compound	space group	case	functional	result
cubic La2O3	Ia-3, no. 206	Zr_La, site 8a at 0 0 0	r²SCAN with HSE06 band edges	transition level above valence band (+1/0) 4.37 eV; transition level below conduction band (+1/0) 0.55 eV
hexagonal Ta2Nb3C2N3	P-6m2, no. 187	-	MACE-MPA-0 (machine-learned potential)	lowest optical phonon at the zone centre (negative if imaginary) 59.80 cm⁻¹